- BaNb4O11 (P6322): r²SCAN avg. Bader vol. (Ba) 22.6 Å^3, avg. Bader vol. (Nb) 9.1 Å^3, avg. Bader vol. (O) 13.6 Å^3
- RbU2O5F (P4/mmm): r2SCAN+U avg. Bader vol. (Rb) 21.1 Å^3, avg. Bader vol. (U) 16.0 Å^3, avg. Bader vol. (O) 15.9 Å^3, avg. Bader vol. (F) 17.6 Å^3
- BaMn8O16 (P2/c): r2SCAN+U avg. Bader vol. (Ba) 24.9 Å^3, avg. Bader vol. (Mn) 6.9 Å^3, avg. Bader vol. (O) 12.2 Å^3
- PPd5Y (P4/mmm): r²SCAN avg. Bader vol. (Y) 13.0 Å^3, avg. Bader vol. (Pd) 17.5 Å^3, avg. Bader vol. (P) 13.0 Å^3